Crystal, Space group, Theory, Remark, Highest zone-center phonon frequency [cm⁻¹]
PScZr2, Cmcm, PBEsol, without LO-TO splitting, 328